Computed values

r2SCAN+rVV10 run on hexagonal Ba2Pd2SbAs (space group P-6m2) finished: average Bader volume of Ba = 27.3 Å^3, average Bader volume of Pd = 25.6 Å^3, average Bader volume of Sb = 32.9 Å^3, average Bader volume of As = 28.3 Å^3